compound, symmetry, functional, remark, result
SrBi2TiO6, R32, DFT-PBEsol, -, "unit cell volume (hexagonal axes, 30 atoms) 483.1 Å³"
VO2 (vanadium dioxide), P2_1/c, DFT-PBE, -, unit-cell volume 112.5 Å³; number of atoms in the cell 12
pyrite-type osmium disulfide, Pa-3, MS2, -, unit cell volume 177.1 Å³; number of atoms in the cell 12; volume per atom 14.76 Å³
CsHBr2, I4/mcm, WC, -, cell volume 532.4 Å³; number of atoms in the cell 16
LaOI, P4/nmm, r2SCAN+rVV10, -, unit cell volume 157.6 Å³; number of formula units Z 2
GaB4As2P2Sb, P1, PET-OMAD-S (machine-learned potential), -, unit cell volume (Z = 1) 149.5 Å³
TiHf2TaO8, C222, MACE-MPA-0 (machine-learned potential), not the ground state, volume of the unit cell (Z = 2) 322.0 Å³; volume per atom 13.42 Å³
ScHg2Sn, Cmcm, r2SCAN+rVV10, -, volume of the conventional unit cell (Z = 4) 349.4 Å³; volume per atom 21.84 Å³
zinc-blende beryllium selenide, F-43m, GFN1-xTB (tight binding), -, volume of the unit cell (Z = 4) 136.1 Å³
ThPtBi, F-43m, r2SCAN+rVV10, -, unit-cell volume (Z = 4) 326.4 Å³
CdInAsS, R3m, DFT-r2SCAN, -, unit cell volume (hexagonal axes) 323.0 Å³; number of atoms in the cell 12
Pt6SnPb, P4/mmm, PET-OMAD-S (machine-learned potential), -, volume of the conventional unit cell 131.6 Å³; number of formula units Z 1
Ca2MgC3N6, C2/m, PET-OMAD-S (machine-learned potential), -, unit cell volume (24 atoms) 312.0 Å³; volume per atom 13.00 Å³
NiVSb2, P6_3/mmc, DFT-PBEsol, -, volume of the unit cell (Z = 2) 143.3 Å³; volume per atom 17.91 Å³
TaAu2, I4/mmm, DFT-r2SCAN, -, cell volume V 104.5 Å³; number of atoms in the cell 6
CoCuGe, P4/nmm, DFT-r2SCAN, -, unit cell volume 77.04 Å³; number of formula units Z 2